Cs1 F8 H2 Tc1 (space group #2) / r²SCAN shifted to the HSE06 gap / n (λ = 589 nm, E at 30° to b): 1.50 / principal index of refraction at λ = 589 nm with vibration direction 30° from c: 1.57 / 589 nm refractive index along an indicatrix axis inclined at 26° to a: 1.60
Li1 O4 Rb1 Se1 (space group #173) / r²SCAN shifted to the HSE06 gap / RI at 589 nm (polarization ⊥ c): 1.59 / c-axis refractive index at 589 nm: 1.58
F4 Np1 O2 Tl2 (space group #12) / r²SCAN shifted to the HSE06 gap / principal index of refraction at λ = 589 nm with vibration direction 33° from c: 1.78 / refractive index n$_{b}$ at 589 nm: 1.80 / 589 nm refractive index along an indicatrix axis inclined at 35° to a: 1.93
Cs1 Li1 P2 Si1 (space group #12) / r²SCAN+rVV10 shifted to the HSE06 gap / refractive index n$_{b}$ at 589 nm: 2.62 / 589 nm refractive index along an indicatrix axis inclined at 34° to a: 2.64 / principal index of refraction at λ = 589 nm with vibration direction 44° from c: 2.79
F1 N1 Zn2 (space group #33) / r²SCAN shifted to the HSE06 gap / refractive index n$_{a}$ at 589 nm: 1.84 / refractive index n$_{b}$ at 589 nm: 1.84 / c-axis refractive index at 589 nm: 1.87
CsRbMgPb (space group Ama2) / r²SCAN shifted to the HSE06 gap + spin-orbit coupling / refractive index n$_{a}$ at 589 nm: 2.94 / refractive index n$_{b}$ at 589 nm: 2.64 / c-axis refractive index at 589 nm: 2.18
C2 Ce1 Na1 O6 (space group #26) / r²SCAN+U shifted to the HSE06 gap / refractive index n$_{a}$ at 589 nm: 1.71 / refractive index n$_{b}$ at 589 nm: 1.69 / c-axis refractive index at 589 nm: 1.59
HgBeTe2 (space group Pna21) / r²SCAN shifted to the HSE06 gap + spin-orbit coupling / refractive index n$_{a}$ at 589 nm: 3.33 / refractive index n$_{b}$ at 589 nm: 3.55 / c-axis refractive index at 589 nm: 3.51
Mn2 Na2 Se6 Ti1 (space group #12) / r²SCAN shifted to the HSE06 gap / 589 nm refractive index along an indicatrix axis inclined at 19° to a: 2.37 / n (λ = 589 nm, E at 20° to b): 3.22 / 589 nm index of refraction with vibration direction nearly normal to (001): 3.01
Br6 Li2 Pa1 (space group #162) / r²SCAN+rVV10 shifted to the HSE06 gap / RI at 589 nm (polarization ⊥ c): 1.86 / c-axis refractive index at 589 nm: 1.82
C$_{8}$H$_{2}$Ni$_{2}$O$_{6}$ (space group #160) / r²SCAN+rVV10 shifted to the HSE06 gap / RI at 589 nm (polarization ⊥ c): 1.48 / c-axis refractive index at 589 nm: 1.51
Ca2 F7 Sr1 (space group #8) / r²SCAN shifted to the HSE06 gap / principal index of refraction at λ = 589 nm with vibration direction 24° from c: 1.49 / refractive index n$_{b}$ at 589 nm: 1.50 / 589 nm refractive index along an indicatrix axis inclined at 27° to a: 2.14
TlPdH2Cl8 (space group P-1) / r²SCAN+rVV10 shifted to the HSE06 gap / 589 nm refractive index along an indicatrix axis inclined at 31° to a: 2.07 / n (λ = 589 nm, E at 28° to b): 2.13 / refractive index at 589 nm normal to the ab plane: 2.61
I4 Li1 Y1 (space group #10) / r²SCAN+rVV10 shifted to the HSE06 gap / principal index of refraction at λ = 589 nm with vibration direction 45° from c: 2.10 / refractive index n$_{b}$ at 589 nm: 2.15 / 589 nm refractive index along an indicatrix axis inclined at 26° to a: 2.19
Au1 F6 Ir1 (space group #2) / r²SCAN shifted to the HSE06 gap / principal index of refraction at λ = 589 nm with vibration direction 40° from c: 1.29 / RI at 589 nm (⊥ ac plane): 1.91 / 589 nm refractive index along an indicatrix axis inclined at 37° to a: 4.27
AgF2 (space group Immm) / r²SCAN+rVV10 shifted to the HSE06 gap / refractive index n$_{a}$ at 589 nm: 2.65 / refractive index n$_{b}$ at 589 nm: 1.64 / c-axis refractive index at 589 nm: 1.93